BeZnTe$_2$ (Pmn2$_1$, No. 31), beryllium-on-zinc antisite, at the allowed chemical potentials that minimize its formation energy; r²SCAN+rVV10 with HSE06 band edges; formation energy for E$_F$ in the middle of the band gap -0.03 eV
AgGaGeS4 (I-4), Sb on Ge's site, in the growth that favours it most; r²SCAN with HSE06 band edges; formation energy for E$_F$ in the middle of the band gap 1.13 eV
AlCuP$_2$Se$_6$ (R3, No. 146), arsenic at the selenium position, 9b position, fractional coordinates 0.03, 0.65, 0.98, optimal growth conditions for forming the defect; r²SCAN+rVV10 with HSE06 band edges; formation energy for E$_F$ in the middle of the band gap 1.11 eV
C$_{20}$H$_{14}$O$_2$ (P$\bar{1}$, No. 2), carbon vacancy defect, 2i, frac. coords. 0.25 0.27 0.47, atomic μ fixed by the host's decomposition phases; r²SCAN+rVV10 with HSE06 band edges; formation energy for E$_F$ in the middle of the band gap 0.04 eV
Sn$_2$CdBeAs$_4$ (I$\bar{4}$, No. 82), aluminum at the tin position, Wyckoff position 2d (0, 0.5, 0.75), growth conditions most favorable for the defect; r²SCAN+rVV10 with HSE06 band edges; formation energy for E$_F$ in the middle of the band gap 0.14 eV
Ba$_2$SiSe$_4$ (P2$_1$/m, No. 11), vanadium at the silicon position, at the allowed chemical potentials that minimize its formation energy; r²SCAN+rVV10 with HSE06 band edges; formation energy for E$_F$ in the middle of the band gap -0.04 eV
normal spinel magnesium orthotitanate (Fd$\bar{3}$m, No. 227), lithium at the magnesium position, at the allowed chemical potentials that minimize its formation energy; r²SCAN with HSE06 band edges (remark: further charges may be stable); formation energy for E$_F$ in the middle of the band gap 0.34 eV
BaTe$_4$O$_9$ (C2/c, No. 15), fluorine at the oxygen position, 8f (0.01, 0.5, 0.06), growth conditions giving the lowest defect formation energy; r²SCAN with HSE06 band edges (remark: further charges may be stable); formation energy for E$_F$ in the middle of the band gap 0.97 eV
tetragonal strontium magnesium tungstate, fluorine at the oxygen position, Wyck. 8h, x/a = 0.22, y/b = 0.29, z/c = 0, allowed chemical potentials that minimize the defect's E$_f$; r²SCAN with HSE06 band edges (remark: further charges may be stable); formation energy for E$_F$ in the middle of the band gap -0.56 eV
Ba5SrO6 (C2/m), N on O's site, site 4i at 0.26 0 0.75, in the growth that favours it most; r²SCAN with HSE06 band edges; formation energy for E$_F$ in the middle of the band gap 1.22 eV
zinc-blende GaP (F-43m), Zn on Ga's site, in the growth that favours it most; r²SCAN with HSE06 band edges; formation energy for E$_F$ in the middle of the band gap -0.16 eV
zinc selenide, lanthanum at the zinc position, at the allowed chemical potentials that minimize its formation energy; r²SCAN with HSE06 band edges; formation energy for E$_F$ in the middle of the band gap 1.68 eV
BaHfSi3O9 (P-6c2), Al on Si's site, in the growth that favours it most; r²SCAN with HSE06 band edges (remark: further charges may be stable); formation energy for E$_F$ in the middle of the band gap 0.23 eV
calcium ferrite-type magnesium aluminate, oxygen interstitial, at the allowed chemical potentials that minimize its formation energy; r²SCAN with HSE06 band edges (remark: further charges may be stable); formation energy for E$_F$ in the middle of the band gap 3.53 eV
Cu6Zn3As4S12 (R3), As on Zn's site, in the growth that favours it most; r²SCAN with HSE06 band edges (remark: further charges may be stable); formation energy for E$_F$ in the middle of the band gap 1.48 eV